{"compound": "natrochalcite (Cu2NaH3S2O10)", "measured": "density = 3.49 g/cm³ (natrochalcite, measured specific gravity)", "method": "r2SCAN meta-GGA", "D_calc [g/cm³]": 3.52, "decomposition energy ΔE_d (compound minus competing phases) [meV per atom]": -7, "E_coh [eV/atom]": 4.12}
{"compound": "Al2Pd", "space_group": "Fm-3m", "method": "GGA-PBEsol", "D_calc [g/cm³]": 5.22, "electronic density of states at the Fermi level N(E_F) [per eV per atom]": 0.38}
{"compound": "rutile germanium dioxide", "space_group": "P42/mnm", "system": "Pnnm starting model", "measured": "density = 6.239 g/cm³ (tetragonal, 298 K), a = 4.4, c = 2.87 Å (C4 (rutile) type)", "method": "GGA-PBEsol", "D_calc [g/cm³]": 6.135, "avg. NN distance r_NN [Å]": 1.885, "lattice constant a [Å]": 4.430, "c-axis lattice parameter [Å]": 2.886, "shortest distance between germanium and a neighbouring atom [Å]": 1.885}
{"compound": "RhInO4H2", "space_group": "R-3m", "method": "r2SCAN meta-GGA", "D_calc [g/cm³]": 5.95, "E_coh [eV/atom]": 4.21}
{"compound": "Ta4GeAs3", "space_group": "Pmm2", "method": "r2SCAN meta-GGA", "D_calc [g/cm³]": 12.16, "decomposition energy ΔE_d (compound minus competing phases) [meV per atom]": 66, "E_coh [eV/atom]": 6.03, "electronic density of states at the Fermi level N(E_F) [per eV per atom]": 0.41}
{"compound": "Nb4ScC5", "space_group": "I4/mmm", "method": "r2SCAN meta-GGA", "D_calc [g/cm³]": 6.94, "E_coh [eV/atom]": 7.46, "electronic density of states at the Fermi level N(E_F) [per eV per atom]": 0.308}
{"compound": "LiMo4S8", "space_group": "P-6m2", "method": "r2SCAN meta-GGA", "D_calc [g/cm³]": 4.30, "decomposition energy ΔE_d (compound minus competing phases) [meV per atom]": 78, "E_coh [eV/atom]": 4.62, "electronic density of states at the Fermi level N(E_F) [per eV per atom]": 0.48}
{"compound": "Mo2NaO6", "space_group": "Fm-3m", "method": "r2SCAN meta-GGA", "D_calc [g/cm³]": 4.62, "decomposition energy ΔE_d (compound minus competing phases) [meV per atom]": 34, "E_coh [eV/atom]": 5.40, "electronic density of states at the Fermi level N(E_F) [per eV per atom]": 0.16}
{"compound": "Zn2Cu3Ni2", "space_group": "R-3m", "method": "r2SCAN meta-GGA", "D_calc [g/cm³]": 9.00, "decomposition energy ΔE_d (compound minus competing phases) [meV per atom]": 70, "E_coh [eV/atom]": 3.49, "electronic density of states at the Fermi level N(E_F) [per eV per atom]": 0.39}
{"compound": "V2Be2BaO8", "space_group": "P-1", "method": "r2SCAN+rVV10", "D_calc [g/cm³]": 4.32, "E_coh [eV/atom]": 6.13}
{"compound": "CuBSeS", "space_group": "Cc", "method": "r2SCAN meta-GGA", "D_calc [g/cm³]": 4.99, "decomposition energy ΔE_d (compound minus competing phases) [meV per atom]": 35, "E_coh [eV/atom]": 4.20}
{"compound": "hexagonal lithium zinc antimonide", "space_group": "P63mc", "measured": "density = 5.222 g/cm³ (GaGeLi type)", "method": "r2SCAN meta-GGA", "D_calc [g/cm³]": 5.30, "decomposition energy ΔE_d (compound minus competing phases) [meV per atom]": -45, "E_coh [eV/atom]": 2.31}
{"compound": "NbRbO2Br2", "space_group": "Amm2", "method": "r2SCAN meta-GGA", "D_calc [g/cm³]": 4.26, "E_coh [eV/atom]": 4.75}
{"compound": "PdSrSi", "space_group": "P213", "method": "r2SCAN meta-GGA", "D_calc [g/cm³]": 5.31, "E_coh [eV/atom]": 4.33, "electronic density of states at the Fermi level N(E_F) [per eV per atom]": 0.20}
{"compound": "CaCrF5", "space_group": "C2/c", "method": "GGA-PBE", "D_calc [g/cm³]": 3.04, "decomposition energy ΔE_d (compound minus competing phases) [meV per atom]": -15, "E_coh [eV/atom]": 4.90}
{"compound": "ZnLiNaO2", "space_group": "P3m1", "method": "r2SCAN meta-GGA", "D_calc [g/cm³]": 3.95, "decomposition energy ΔE_d (compound minus competing phases) [meV per atom]": -11, "E_coh [eV/atom]": 3.68}
{"compound": "K2CrF6", "space_group": "P-3m1", "method": "r2SCAN+rVV10", "D_calc [g/cm³]": 3.33, "decomposition energy ΔE_d (compound minus competing phases) [meV per atom]": -60, "E_coh [eV/atom]": 4.28}
{"compound": "Na3AlBr6", "space_group": "C2", "method": "r2SCAN+rVV10", "D_calc [g/cm³]": 3.48, "decomposition energy ΔE_d (compound minus competing phases) [meV per atom]": 54, "E_coh [eV/atom]": 3.15}
{"compound": "Pt2Si3", "space_group": "P63/mmc", "method": "r2SCAN meta-GGA", "D_calc [g/cm³]": 9.91, "decomposition energy ΔE_d (compound minus competing phases) [meV per atom]": 17, "E_coh [eV/atom]": 5.61, "electronic density of states at the Fermi level N(E_F) [per eV per atom]": 0.24}
{"compound": "silver arsenate", "space_group": "P-43n", "measured": "density = 6.657 g/cm³", "method": "r2SCAN meta-GGA", "D_calc [g/cm³]": 6.64, "E_coh [eV/atom]": 3.60}
{"compound": "Ge2ON2", "space_group": "Cmc21", "method": "r2SCAN+D4", "D_calc [g/cm³]": 4.61, "decomposition energy ΔE_d (compound minus competing phases) [meV per atom]": 21}
{"compound": "Ta3Ba2RbO10", "space_group": "Amm2", "method": "r2SCAN meta-GGA", "D_calc [g/cm³]": 7.61, "E_coh [eV/atom]": 6.71}
{"compound": "K2ZnP2O7", "space_group": "P42/mnm", "method": "r2SCAN+rVV10", "D_calc [g/cm³]": 3.07, "decomposition energy ΔE_d (compound minus competing phases) [meV per atom]": -20, "E_coh [eV/atom]": 4.97}
{"compound": "trivanadium tetrasulfide", "space_group": "C2/m", "method": "r2SCAN meta-GGA", "D_calc [g/cm³]": 4.01, "decomposition energy ΔE_d (compound minus competing phases) [meV per atom]": -38, "E_coh [eV/atom]": 4.99, "electronic density of states at the Fermi level N(E_F) [per eV per atom]": 0.07}